DFT results

PBEsol+DMFT at 600 K with a fixed double counting, paramagnetic gives Mg2RuGa3 (P63/mmc) a paramagnet's gap by DMFT of 0.0 eV, a mass enhancement by DMFT of 1.07, an electronic heat capacity coefficient γ by DMFT, per formula unit of 11.4 mJ/(mol K²), an instantaneous local moment by DMFT of 1.397 μB and a lasting local moment by DMFT of 0.13 μB.

r²SCAN+DMFT at 600 K with a fixed double counting, paramagnetic gives Co4Ga3Ge (R3) a paramagnet's gap by DMFT of 0.0 eV.